At the r2SCAN meta-GGA level, Na2ZnSi2O6 (Fdd2) (remark: signs depend on the cell's orientation) shows an ionic contribution to the electro-optic coefficient r23 of 1.03 pm/V, an ionic contribution to the electro-optic coefficient r13 of 0.57 pm/V, an ionic contribution to the electro-optic coefficient r42 of 0.33 pm/V, an ionic contribution to the electro-optic coefficient r33 of 0.34 pm/V and an ionic contribution to the electro-optic coefficient r51 of -0.06 pm/V. According to r²SCAN+U, ScCrV2O6 (P1) has an rms vibrational amplitude of V in the a direction at 298 K of 0.059 angstrom, a √⟨u_b²⟩ of V at 298 K of 0.059 angstrom, a u_rms of V along c at 298 K of 0.059 angstrom, an rms vibrational amplitude of O in the a direction at 298 K of 0.069 angstrom, a √⟨u_b²⟩ of O at 298 K of 0.068 angstrom and a u_rms of O along c at 298 K of 0.071 angstrom. At the r²SCAN+U shifted to the HSE06 gap level, Tl2NiCl3F (Immm) shows a n_a(589 nm) of 2.06, a refractive index along the b axis at 589 nm of 2.12 and a refractive index n in the crystallographic c direction at λ = 589 nm of 2.09. According to HSE06 hybrid DFT, Al4As2O9 (Pbam) has an ion-clamped dielectric constant of 3.28, an index of refraction of 1.81, a birefringence of 0.038, a below-gap reflectance of 0.083 and an electronic polarizability volume of 17.4 Å³ per formula unit. At the r²SCAN+rVV10 level, AuInSe2 (P-421m) shows a conduction-band effective mass of 1.00 m0. According to HSE06 hybrid DFT, a Dy-on-Na antisite (DyNa) in NaDySe2 (R-3m) (remark: further charges may be stable; 4f levels left out) has an ε(1+/2+) − E_v of 2.46 eV, an E_c − ε(1+/2+) of 0.16 eV, an ε(0/1+) − E_v of 2.58 eV and an E_c − ε(0/1+) of 0.04 eV. At the DFT (PBEsol) level, GdPt2Ge2 (P4/nmm) shows an atomic volume of 18 Å³/atom. At the HSE06 with spin–orbit coupling level, Al0.0625Ga0.9375As0.5625P0.4375/In0.25Ga0.75P on GaAs(001) shows a CBO (In0.25Ga0.75P − Al0.0625Ga0.9375As0.5625P0.4375) of -0.029 eV, a VBO (Al0.0625Ga0.9375As0.5625P0.4375 − In0.25Ga0.75P) of 0.213 eV, a calculated band gap of Al0.0625Ga0.9375As0.5625P0.4375 of 1.735 eV and a calculated band gap of In0.25Ga0.75P of 1.919 eV. At the r2SCAN meta-GGA level, Nb4Ge2C (Pbam) shows a product of resistivity and electron mean free path along the least favourable axis of 25.7 ×10⁻¹⁶ Ω m². According to HSE06 hybrid DFT, Ti4InC2P (P-6m2) has a ΔH_f of -1.0 eV atom⁻¹. At the PET-OMAD-S (machine-learned potential) level, CaLaTeSe (P4mm) (periodic 2/2 multilayer) shows an incompressibility of 52 GPa. According to r²SCAN+rVV10, SiGe(110)/Si(100), coincidence cell 4 has a separation work of 2.26 J/m², a smallest cross-interface atomic separation of 2.34 angstrom and an interface dipole Δ of -0.0882 eV.